PBEsol predicts that MgHgZn₂Te₄ in P3m1, #156 has a conventional cell volume of 246.7 Å³ and a number of formula units Z of 1.

rev-vdW-DF2 predicts that CuAuO₂ in P2₁/m, #11 has a unit cell volume (16 atoms) of 212.7 Å³.